First-principles data

According to optPBE-vdW, monoclinic CaNb2O6 (C2/m) has a unit cell volume of 254.0 Å³ and a number of atoms in the cell of 18.